hybrid DFT (HSE06) run on samarium oxide (R3̄c, No. 167) (remark: 4f levels left out) finished: calculated direct band gap = 5.75 eV; vs experiment: Sm2O3 (cubic, Ia-3): band gap = 5.0 eV
hybrid DFT (HSE06) run on LiIn₂Te₃I (Cm, No. 8) finished: calculated direct band gap = 1.90 eV
hybrid DFT (HSE06) run on Rb₂BrCl (R3̄m, No. 166) finished: calculated direct band gap = 5.71 eV
hybrid DFT (HSE06) run on Ho₂LuAlS₆ (R3, No. 146) (remark: 4f levels left out) finished: calculated direct band gap = 3.35 eV